Simulation summary

NaAg3Zn2Si2Se8 [P-4, no. 81] by DFT (r2SCAN) => net moment per formula unit 0.00 μB
AgHgBr3 [Cm] by r2SCAN+rVV10 => net moment per formula unit 0.00 μB